DFT results

ZnSnPAs in I212121 was studied in HSE06, where its theoretical band gap equals 1.15 eV.

The (113) facet of WMo intermetallic in Cmmm was studied in r²SCAN, where its work function equals 4.20 eV.